Cu2In2O5 (space group #33) | DFT-r2SCAN | E_hull 25 meV atom⁻¹ | E_coh 4.32 eV atom⁻¹ | ρ_calc 6.77 g/cc
Mg2PdSi2 (space group #12) | DFT-r2SCAN | g(EF) 0.25 per eV per atom
Rb2YBiSe4 (space group #10) | r²SCAN+rVV10 shifted to the HSE06 gap | computed absorption threshold measured from the band-gap energy 0.31 eV | direct-transition absorption onset at α = 10 × 10⁴ cm⁻¹ 3.18 eV | optical absorption coefficient for vertical transitions at a wavelength of 589 nm 0.00 per μm | theoretical maximum power conversion efficiency of a 0.5 μm thick solar cell from direct absorption 7.8 %
Ni9AlGe2 (space group #123) | DFT-r2SCAN | unscreened Drude plasma frequency ħω_p 2.10 eV | lowest principal unscreened plasma frequency 1.79 eV | lowest bulk plasmon energy 18.93 eV | LSPR quality factor −ε′/ε″ (λ = 633 nm) 0.49 | solar-weighted absorptance of an optically thick sample 33 % | visible light transmission (VLT) through a 10 nm film 18 %